Q: What does PET-OMAD-S (machine-learned potential) give for SeTe$_2$Zn$_3$ (P3m1, trigonal)?
A: The cell volume V (Z = 1) is 156.7 Å³.

Task: estimate the LAK result for Na$_2$PRb (Fm$\bar{3}$m, cubic).
Answer: cell volume V 385.8 Å³ and number of atoms in the cell 16

Task: estimate the LDA result for Al$_2$SSi (I$\bar{4}$2d, tetragonal).
Answer: volume of the conventional unit cell (16 atoms) 335.3 Å³

Task: estimate the r²SCAN result for Ag3AsSe4 (Pmn21).
Answer: volume of the unit cell 405.0 Å³ and number of formula units Z 2

Q: What does PBEsol give for Rh2Ir4In7Sn (Pm)?
A: The unit cell volume is 283.4 Å³, the number of atoms in the cell is 14 and the volume per atom is 20.24 Å³.

Task: estimate the r²SCAN result for HfLiO$_4$Sc (Imma, orthorhombic).
Answer: cell volume 348.6 Å³ and number of formula units Z 4

Task: estimate the r2SCAN+D3(BJ) result for wurtzite SeZn (P6$_3$mc, hexagonal).
Answer: unit cell volume 89.51 Å³, number of atoms in the cell 4 and volume per atom 22.38 Å³

Q: What does r²SCAN give for BaO$_4$U (Pbcm, orthorhombic)?
A: The unit-cell volume (Z = 4) is 389.5 Å³ and the volume per atom is 16.23 Å³.

Q: What does r²SCAN give for Cs3RbK2As2 (P3m1)?
A: The unit cell volume (8 atoms) is 348.9 Å³ and the volume per atom is 43.61 Å³.

Q: What does r²SCAN give for wurtzite InN (P6$_3$mc, hexagonal)?
A: The unit cell volume (4 atoms) is 62.56 Å³.

Task: estimate the r²SCAN result for B$_4$GeMo$_3$ (P$\bar{6}$m2, hexagonal).
Answer: volume of the conventional unit cell 83.92 Å³ and number of formula units Z 1

Q: What does r²SCAN give for BaCaZnBiAs (Cmc21)?
A: The cell volume (20 atoms) is 602.5 Å³.